Simulation summary

When tetragonal Mn₅GeB₂ in I4/mcm, #140 is calculated with r2SCAN, the total magnetic moment per formula unit is 10.61 μB.
We ran r2SCAN on orthorhombic SrMgGeO₄ in Pnma, #62 and found that its total spin moment per formula unit is 0.00 μB.
We ran HSE06+D3 on monoclinic Y₁₂In₁₁AsS₃₆ in Pm, #6 and found that its M_tot is 0.00 μB per formula unit.
We ran r2SCAN on trigonal Mn₃Ni₃GeAs₂ in P3m1, #156 and found that its total magnetic moment per formula unit is 11.2 μB.
When TaNiP in P-62m is calculated with r2SCAN, the total spin moment is 0.00 μB per formula unit.
When cubic copper niobium oxide (Cu₃NbO₄) in I23, #197 is calculated with r2SCAN, the magnetic moment is 0.00 μB per formula unit.
When monoclinic strontium tantalum silicide (SrTa₁₁Si₂₄) in C2, #5 is calculated with r2SCAN, the magnetic moment is 0.00 μB/formula unit.
We ran r²SCAN+rVV10 on monoclinic Tl₂ReI₂Br₄ in C2/m, #12 and found that its magnetic moment is 0.00 μB per formula unit.
We ran r²SCAN+rVV10 on rhombohedral Cs-Au compound CsAu₃ in R3̄m, #166 and found that its net magnetic moment is 0.00 μB/formula unit.
We ran SCAN+rVV10 on rhombohedral chromium aluminum molybdenum carbide (CrAl₂Mo₂C₅) in R3m, #160 (remark: another spin order may be lower) and found that its total magnetic moment is 1.28 μB per formula unit.
When orthorhombic Co-Pt-Ni-Cu compound CoPt₃Ni₂Cu₆ in Pmm2, #25 is calculated with PBEsol (remark: another spin order may be lower), the M_tot is 1.76 μB per formula unit.
When Cu3ScTe3 in Imm2 is calculated with r²SCAN+rVV10, the net magnetisation per formula unit is 0.00 μ_B.
We ran r2SCAN on cubic erbium ruthenium carbide (ErRu₃C) in Pm3̄m, #221 (remark: 4f moments left out) and found that its net magnetic moment is 0.00 μB per formula unit.
When trigonal TaReS₂Se₂ in P3m1, #156 is calculated with vdW-DF2, the total spin moment is 0.00 μB/formula unit.
We ran HSEsol on tetragonal La₂Lu₁₀Mg₉Ga₄Ge₅Ta₂O₄₈ in I4̄, #82 and found that its magnetic moment per formula unit is 0.00 μB.
We ran r2SCAN on LiGdCu2P2 in P-3m1 and found that its total magnetic moment per formula unit is 7.00 μB.